Computed values

rhombohedral In2Al2PSb3 (R3m), -3% biaxial strain in the (0001) plane by PBEsol => lowest optical phonon at the zone centre (negative if imaginary) 25.29 cm⁻¹
triclinic Sr7Ga16PoTe16Se16 (P1) by HSEsol => calculated band gap 1.9 eV
cubic RhSbS (P213), (100) face, terminated by SbS over Rh, from the bulk band edges by r2SCAN => surface ionization energy 5.4 eV
tetragonal Cu2AlBS4 (I-4), V_Cu center, site 2c at 0 0.5 0.25, in the growth that favours it most by r2SCAN with HSE06 band edges => formation energy with Fermi level in mid gap -0.32 eV
MgSeO4 (Cmcm), Al on Mg's site, in equilibrium with the phases into which the crystal would decompose by r2SCAN with HSE06 band edges => formation energy with Fermi level at valence band top (charge +1) -1.38 eV, formation energy with Fermi level at valence band top (charge -1) 7.05 eV
Bi2AlS4Cl (C2/m) by r2SCAN+rVV10 => field gradient Vzz (Bi) -20.8 ×10²¹ V/m², field gradient's asymmetry (Bi) 0.76, quadrupole coupling size (Bi) 212 MHz, highest NQR line (Bi) 33.6 MHz, field gradient Vzz (Al) -1.75 ×10²¹ V/m², field gradient's asymmetry (Al) 0.42
tetragonal calcium palladium arsenide CaPd2As2 (I4/mmm) by r2SCAN => percent change of axes for 1 percent of volume (a) 0.40, percent change of axes for 1 percent of volume (c) 0.20
LiV2(PO4)(P2O7) (C2) by r2SCAN+U => formation energy -2.5 eV per atom
monoclinic NaInSi2O6 (C2/c), no spin by r2SCAN => formation energy -2.6 eV per atom
monoclinic silver mercury fluoride AgHg3F7 (C2/m) by HSE06 => calculated band gap 1.7 eV
orthorhombic Ta-Pt compound TaPt (Cmcm), -3% biaxial strain in the (010) plane by PET-OMAD-S (machine-learned potential) => lowest optical phonon at the zone centre (negative if imaginary) 89.15 cm⁻¹
orthorhombic hafnium copper germanide Hf2CuGe4 (Cmcm) by r2SCAN => density 10.03 g/cm³, energy above competing phases -7 meV/atom, cohesive energy 5.04 eV/atom, states at Fermi level 0.26 per eV per atom
CdI2-type zirconium diselenide by HSE06 + spin-orbit coupling => undoped Seebeck coefficient with scattering by density of states (600 K) 409 μV/K, undoped Seebeck coefficient with scattering by density of states (900 K) 286 μV/K
hexagonal scandium nickel boride ScNi2B (P6222) by r2SCAN => colour CIELAB (L*) 77, colour CIELAB (a*) 2, colour CIELAB (b*) -2, colour CIELAB (C*) 2
monoclinic La-Ir compound La5Ir2 (C2/c), dilute limit of Ga doping by r2SCAN (remark: it replaces Ir; with a chemical potential of -2.08 eV for the replaced atom) => heat of solution from its element -1.20 eV
Pmc21 AlGaN2(010) [wurtzite (10-10)] on P42/mnm MgF2(110) by r2SCAN+rVV10 => work of separation 1.05 J/m², shortest distance across 1.93 Å, interface dipole -0.206 eV